Calculated properties

r2SCAN+U predicts that V3Y2O9 (P21, No. 4) has a unit cell volume of 637.8 Å³, a number of atoms in the cell of 56 and a volume per atom of 11.39 Å³. r2SCAN+U predicts that TiMn2O6 (P42/mnm, No. 136) has a volume of the conventional unit cell (18 atoms) of 173.9 Å³. r²SCAN predicts that Pt3Mg2As (R-3m, No. 166) has a unit-cell volume (hexagonal axes, Z = 3) of 301.5 Å³ and a volume per atom of 16.75 Å³. r²SCAN predicts that SnHg3S4 (P-43m) has a volume of the conventional unit cell of 222.6 Å³ and a number of formula units Z of 1. r²SCAN predicts that ZnNa2F5 (Immm, No. 71) has a unit cell volume (Z = 2) of 207.4 Å³. PET-MAD-S 1.6 (machine-learned potential) predicts that WTeO6 (R-3) has a unit cell volume (hexagonal axes, 24 atoms) of 291.6 Å³. HSE gives Al2Ni5Co (I4/mmm, No. 139) (remark: doubtful) a unit cell volume (Z = 2) of 182.2 Å³. PW91 predicts that Mg3CdO4 (Cm, No. 8) has a cell volume of 215.9 Å³ and a number of atoms in the cell of 16. r²SCAN gives PbPt3Cs (Pmmn, No. 59) a unit cell volume of 276.5 Å³ and a number of atoms in the cell of 10. GGA-PBE predicts that CoTaSi (Pnma, No. 62) has a cell volume of 159.8 Å³ and a number of formula units Z of 4. GFN1-xTB (tight binding) gives SnGe4 (C2/m, No. 12) a unit cell volume (20 atoms) of 513.6 Å³ and a volume per atom of 25.68 Å³. r²SCAN predicts that SnMg14Si (P-6m2, No. 187) has a unit cell volume (16 atoms) of 347.8 Å³.